C15H12CoN6O3 (P-1, #2) by r2SCAN+rVV10 => electron effective mass m* (in-plane) 15 mₑ, density of states effective mass for electrons 7.5 mₑ, N_c at 300 K 5.2e+20 per cm³, splitting between the lowest CB and the next like-spin CB 0.09 eV, separation between the spin-up and spin-down conduction band minima 1.61 eV, m_h 2.7 mₑ
Sc2O2IBr (C2/m, #12) by r2SCAN+rVV10 => electron effective mass m* (in-plane) 1.4 mₑ, density of states effective mass for electrons 3.7 mₑ, N_c at 300 K 1.8e+20 per cm³, gap to the next-higher conduction band 0.02 eV, m_h 0.73 mₑ, in-plane hole mass 0.49 mₑ
C12H14CuO7P2 (C2/c, #15) by r2SCAN+rVV10 => electron effective mass m* (in-plane) 35 mₑ, density of states effective mass for electrons 11 mₑ, N_c at 300 K 9.6e+20 per cm³, splitting between the lowest CB and the next like-spin CB 2.34 eV, m_h 35 mₑ, in-plane hole mass 24 mₑ
C14H11CsO4 (C2/c, #15) by r2SCAN+rVV10 => electron effective mass m* (in-plane) 7.3 mₑ, density of states effective mass for electrons 6.8 mₑ, N_c at 300 K 4.4e+20 per cm³, gap to the next-higher conduction band 0.00 eV, m_h 6.1 mₑ, in-plane hole mass 4.6 mₑ
TiBrCl (Pmn2_1, #31) by r2SCAN+U+rVV10 => electron effective mass m* (in-plane) 5.5 mₑ, density of states effective mass for electrons 6.9 mₑ, N_c at 300 K 4.6e+20 per cm³, splitting between the lowest CB and the next like-spin CB 0.00 eV, m_h 14 mₑ, in-plane hole mass 9.4 mₑ
magnesium vanadium iodide MgV2I6 (C2/m, #12) by r2SCAN+U+rVV10 => electron effective mass m* (in-plane) 1.7 mₑ, density of states effective mass for electrons 4.3 mₑ, N_c at 300 K 2.2e+20 per cm³, splitting between the lowest CB and the next like-spin CB 0.02 eV, m_h 4.8 mₑ, in-plane hole mass 4.5 mₑ
USbSe4 (C2/m) by r2SCAN+rVV10 => electron effective mass m* (in-plane) 5.0 mₑ, density of states effective mass for electrons 6.1 mₑ, N_c at 300 K 3.8e+20 per cm³, splitting between the lowest CB and the next like-spin CB 0.06 eV, m_h 0.73 mₑ, in-plane hole mass 0.59 mₑ
LiBiBr4 (C2/m) by r2SCAN+rVV10 => electron effective mass m* (in-plane) 0.37 mₑ, density of states effective mass for electrons 0.58 mₑ, N_c at 300 K 1.1e+19 per cm³, gap to the next-higher conduction band 0.88 eV, m_h 1.7 mₑ, in-plane hole mass 1.4 mₑ
bismuth uranium selenide BiUSe4 (C2/m, #12) by r2SCAN+rVV10 => electron effective mass m* (in-plane) 3.7 mₑ, density of states effective mass for electrons 4.2 mₑ, N_c at 300 K 2.1e+20 per cm³, splitting between the lowest CB and the next like-spin CB 0.08 eV, m_h 2.8 mₑ, in-plane hole mass 2.2 mₑ